Calculated properties

Task: estimate the r2SCAN result for BaNi3Ge2 (C2/m).
Answer: unit cell volume (24 atoms) 436.3 Å³

Task: estimate the PBEsol result for triclinic ZnCu2In2S5 (P1).
Answer: unit cell volume (20 atoms) 408.4 Å³

Task: estimate the PBEsol result for SrInAlO4 (R3m).
Answer: unit cell volume (hexagonal axes, Z = 3) 280.0 Å³

Task: estimate the optB88-vdW result for cubic MnIrCoPb (F-43m).
Answer: unit cell volume (16 atoms) 250.1 Å³

Task: estimate the MACE-MPA-0 (machine-learned potential) result for tetragonal RhCo2Ir2Al5 (P4/mmm).
Answer: unit cell volume (Z = 1) 128.4 Å³ and volume per atom 12.84 Å³

Task: estimate the PBEsol result for BaZn2P2 (I4/mmm).
Answer: unit cell volume 205.5 Å³, number of atoms in the cell 10 and volume per atom 20.55 Å³

Task: estimate the MACE-MPA-0 (machine-learned potential) result for monoclinic Zr4Mo4Si3Ge (Pm).
Answer: unit cell volume 205.6 Å³ and number of atoms in the cell 12

Q: What does r2SCAN give for orthorhombic CsB2AsO6 (Pna2_1)?
A: The unit cell volume is 624.0 Å³ and the number of atoms in the cell is 40.